{"compound": "orthorhombic Cd2FeHgTe4", "space_group": "Pmm2", "system": "uniaxially strained by +2.25% along [010]", "method": "HISS", "calculated energy gap [eV]": 1.78}
{"compound": "BaAuZnGa2", "space_group": "I-4m2", "method": "DFT (r2SCAN)", "calculated energy gap [eV]": 0.00}
{"compound": "hexagonal As2AuRb5", "space_group": "P63/mmc", "method": "r²SCAN+rVV10", "calculated energy gap [eV]": 0.41}
{"compound": "KSr2PuO5", "space_group": "Immm", "method": "hybrid DFT (HSE06)", "calculated energy gap [eV]": 2.85}
{"compound": "rhombohedral Ge2Mg", "space_group": "R-3m", "method": "DFT (r2SCAN)", "calculated energy gap [eV]": 0.00}
{"compound": "monoclinic Cs2H2Po", "space_group": "C2/c", "method": "hybrid DFT (HSE06)", "calculated energy gap [eV]": 3.20}
{"compound": "hexagonal LaMgSn", "space_group": "P63/mmc", "method": "DFT (r2SCAN)", "calculated energy gap [eV]": 0.00}
{"compound": "C18H16O3", "space_group": "P-1", "method": "r²SCAN+rVV10", "calculated energy gap [eV]": 3.41}
{"compound": "trigonal SiSn2", "space_group": "P-3m1", "method": "hybrid DFT (HSE06)", "calculated energy gap [eV]": 0.00}
{"compound": "Ba3Tb2P4S16", "space_group": "Pbcn", "method": "HSEsol", "remark": "4f levels left out", "calculated energy gap [eV]": 3.33}
{"compound": "tetragonal As2BaNbRh", "space_group": "I-4m2", "method": "WC", "calculated energy gap [eV]": 0.00}
{"compound": "rhombohedral Al2B2O7Sr", "space_group": "R32", "method": "PBE0", "calculated energy gap [eV]": 7.15}
{"compound": "MgNi6As3P", "space_group": "P-6m2", "method": "DFT (r2SCAN)", "calculated energy gap [eV]": 0.00}
{"compound": "KCrSe2", "space_group": "R-3m", "method": "DFT (r2SCAN)", "calculated energy gap [eV]": 1.23}
{"compound": "monoclinic C6H8N2", "space_group": "P21/c", "method": "r²SCAN+rVV10", "calculated energy gap [eV]": 2.78}
{"compound": "tetragonal ordered Hf0.25Zr0.75O2", "space_group": "P422", "method": "MS-B86bl", "calculated energy gap [eV]": 4.11}
{"compound": "hexagonal O22Sn5W8", "space_group": "P63/m", "method": "r²SCAN+U", "calculated energy gap [eV]": 1.79}
{"compound": "hexagonal AsLiSr", "space_group": "P63/mmc", "method": "DD-RSH-CAM with spin-orbit coupling", "calculated energy gap [eV]": 1.93}
{"compound": "tetragonal Ag2MgSe4Sn", "space_group": "I-4", "method": "TASK", "calculated energy gap [eV]": 1.39}
{"compound": "AgBiCr2O8", "space_group": "P-3m1", "method": "DFT (r2SCAN)", "calculated energy gap [eV]": 1.86}
{"compound": "Cd4SSe2Te", "space_group": "I-42m", "method": "hybrid DFT (HSE06)", "calculated energy gap [eV]": 1.52}
{"compound": "cubic ordered Mg0.75Hg0.25Se", "space_group": "P-43m", "system": "(111)-plane biaxial strain: +1.6%", "method": "DFT-PBEsol", "calculated energy gap [eV]": 1.17}
{"compound": "monoclinic DyK2PmS4", "space_group": "P2/m", "method": "hybrid DFT (HSE06)", "remark": "4f levels left out", "calculated energy gap [eV]": 3.14}
{"compound": "orthorhombic Mg2STe3Zn2", "space_group": "Pmm2", "method": "hybrid DFT (HSE06)", "calculated energy gap [eV]": 2.07}